| Formula | Symmetry | Case | Functional | Remark | Static dielectric constant |
|---|---|---|---|---|---|
| NaCl-type sodium hydride | - | (001)-plane biaxial strain: -1% | PBEsol | - | 9.4 |
| sodium lanthanum oxide | I4_1/amd, no. 141 | - | r2SCAN | - | 19.5 |
| MgCdS2 | P3m1, no. 156 | - | PBE | - | 8.1 |
| WLa2O6 | P2_12_12_1, no. 19 | - | r2SCAN | - | 21.8 |
| AlB2N2P | I-4m2, no. 119 | - | PBEsol | doubtful | 11.2 |
| GaIrVLi | F-43m, no. 216 | - | r²SCAN+rVV10 | - | 49.4 |
| CaTeO4 | Cmcm | - | PBEsol | - | 10.0 |
| LuOI | P4/nmm | - | r²SCAN+D4 | - | 13.6 |
| Sn3ScCl9 | R-3, no. 148 | - | r²SCAN+rVV10 | - | 18.4 |
| BSbO4 | I4_1/amd, no. 141 | - | r²SCAN+D3(BJ) | - | 11.7 |
| Au2ThP2 | P-3m1, no. 164 | - | r2SCAN | - | 38.9 |
| PdLi2F4 | P-1, no. 2 | - | r2SCAN | - | 4.7 |
| BeTeO4 | I-4, no. 82 | strained +5.4% in shear between [100] and [001] | r2SCAN | - | 5.2 |
| BaCaF2Cl2 | P4mm | +0.8% uniaxial strain along [001] | LDA | - | 10.8 |
| GeHfO4 | Cmmm, no. 65 | - | PBEsol | - | 20.4 |
| MgCaF4 | Cmmm, no. 65 | +3.6% axial strain in the [100] direction | PBE | - | 6.3 |